With DFT-r2SCAN, we obtain for NbMnB4 [P6/mmm, no. 191] a formation energy from the elements of -0.54 eV atom⁻¹.